Calculated properties

[PBEsol+D3(BJ)] ordered Hg0.125Zn0.875S0.875Se0.125 [P3m1, trigonal]: hole conductivity effective mass (directional harmonic mean) = 0.297 m_0
[r2SCAN+D4] ordered Ga0.2Al0.8As0.4Sb0.6 [I-4m2, tetragonal], -1% biaxial strain in the (001) plane: hole conductivity effective mass (directional harmonic mean) = 0.204 m_0, strain energy = 1.663 meV/atom, average in-plane normal stress (+ tensile, − compressive) = -1.016 GPa
[DFT-PBEsol] ordered Mg0.25Zn0.75Se [P-4m2, tetragonal]: hole conductivity effective mass (directional harmonic mean) = 0.284 m_0, Hill-averaged shear modulus G_H = 23.91 GPa, Hill-averaged Young's modulus = 63.39 GPa, elastic constant C11 = 101.0 GPa, elastic constant C12 = 30.10 GPa
[rev-vdW-DF2] dehydroxylated pyrophyllite (Al2Si4O11) [P-1]: hole conductivity effective mass (directional harmonic mean) = 4.040 m_0
[DFT-PBEsol] MgPb4SSe4 [R3m, rhombohedral]: hole conductivity effective mass (directional harmonic mean) = 0.704 m_0
[r2SCAN+rVV10] ordered Cd0.8Zn0.2S0.8Te0.2 [Imm2, orthorhombic] (remark: doubtful): hole conductivity effective mass (directional harmonic mean) = 0.538 m_0
[DFT (LDA)] Mg2Ga2S5 [P-3m1, trigonal]: hole conductivity effective mass (directional harmonic mean) = 0.744 m_0
[DFT-r2SCAN] CsKS [R-3m]: hole conductivity effective mass (directional harmonic mean) = 3.383 m_0